Computed values

r²SCAN gives CaCo₁₂B₆ [R-3m] a volume of the unit cell (hexagonal axes) of 560.9 Å³, a number of formula units Z of 3 and a volume per atom of 9.840 Å³.
B3LYP gives KBaB₅O₉ [P2₁/c] a cell volume (Z = 4) of 832.6 Å³.
PBE gives LiZnP [F-43m] a unit cell volume of 190.1 Å³ and a number of formula units Z of 4.
PBEsol predicts that CuCNTe [R3m] has a cell volume V (hexagonal axes, Z = 3) of 273.9 Å³.
rev-vdW-DF2 gives W3NbSe5Te3 [P3m1] a unit-cell volume of 272.2 Å³ and a number of formula units Z of 1.
r²SCAN gives ordered Cd₀.₅Zn₀.₅Te [P3m1] a conventional cell volume of 127.4 Å³ and a number of atoms in the cell of 4.
PBEsol predicts that geikielite (magnesium metatitanate) [R-3] has a cell volume V (hexagonal axes, Z = 6) of 306.5 Å³.
r²SCAN predicts that MgNiSn [F-43m] has a cell volume V of 223.1 Å³ and a number of atoms in the cell of 12.
r²SCAN gives GdAl3 [Pm-3m] a conventional cell volume of 77.20 Å³ and a number of atoms in the cell of 4.
r²SCAN0 gives Sr₈Ca₇PdO₁₆ [P-1] a unit cell volume of 489.6 Å³ and a number of formula units Z of 1.
SevenNet-0 (machine-learned potential) predicts that Ca₂AlTaO₆ [Fm-3m] has a unit cell volume of 463.7 Å³, a number of formula units Z of 4 and a volume per atom of 11.59 Å³.
SevenNet-l3i5 (machine-learned potential) predicts that CsHO [Pnma] has a unit cell volume (12 atoms) of 249.8 Å³.
r²SCAN predicts that CaMg2TeO6 [R3] has a unit cell volume (hexagonal axes) of 349.5 Å³ and a number of formula units Z of 3.
r²SCAN+rVV10 gives Tl5USe4 [C2/m] a cell volume V of 607.4 Å³ and a number of formula units Z of 2.
r²SCAN predicts that Y₂Sc₆Sb₇As [Imm2] has a unit-cell volume of 832.3 Å³ and a number of formula units Z of 2.
PBEsol gives Ni₃Pt₃Al₂ [Fmmm] a unit cell volume of 411.0 Å³ and a number of formula units Z of 4.
r²SCAN gives IrAsTe [Pca2₁] a unit cell volume of 239.3 Å³ and a number of atoms in the cell of 12.
r²SCAN gives CsGaS₂-mC16 a conventional cell volume of 505.2 Å³, a number of formula units Z of 4 and a volume per atom of 31.58 Å³.
PBEsol gives Nb₅Co [P4/mmm] a volume of the conventional unit cell of 97.37 Å³ and a number of atoms in the cell of 6.
r²SCAN+rVV10 gives Bi2O3 [C2/m] a unit cell volume (Z = 8) of 720.4 Å³ and a volume per atom of 18.01 Å³.
r²SCAN+U predicts that CsFeO₂ [Ima2] has a volume of the unit cell (16 atoms) of 297.3 Å³.
r²SCAN+rVV10 gives CaLa2Se4 [I-42d] a cell volume V of 732.2 Å³, a number of atoms in the cell of 28 and a volume per atom of 26.15 Å³.
r²SCAN+rVV10 predicts that Pb₃STeSe [C2/m] has a unit cell volume (Z = 4) of 711.5 Å³ and a volume per atom of 29.65 Å³.
rev-vdW-DF2 predicts that Sr₂OsN₃ [Imm2] has a unit-cell volume (12 atoms) of 193.3 Å³ and a volume per atom of 16.11 Å³.
PET-MAD-S 1.6 (machine-learned potential) predicts that ZnGeSe [P3m1] has a unit-cell volume of 58.49 Å³ and a number of atoms in the cell of 3.
r²SCAN+U+rVV10 gives Sr₃Fe₂O₅Cl₂ [I4/mmm] a conventional cell volume (24 atoms) of 367.7 Å³.
PBEsol predicts that SrPbZrVO₆ [F-43m] has a unit-cell volume (Z = 4) of 504.8 Å³.
r²SCAN predicts that LuYRh₄B₄ [F222] has a unit cell volume of 563.6 Å³, a number of formula units Z of 4 and a volume per atom of 14.09 Å³.
PBEsol gives CoCuPt₈ [Cmmm] a volume of the unit cell of 285.5 Å³ and a number of formula units Z of 2.
revPBE+D3 predicts that RbO [P6₃/mmc] (remark: doubtful: it relaxed to a cell whose proportions differ from the given one's by over 8%) has a cell volume (8 atoms) of 173.1 Å³.
r²SCAN gives SnGe₃Si₃C [Pm] a unit cell volume of 321.9 Å³ and a number of atoms in the cell of 16.
r²SCAN gives Li₂NbN₂F [P-3m1] a cell volume of 59.22 Å³ and a number of formula units Z of 1.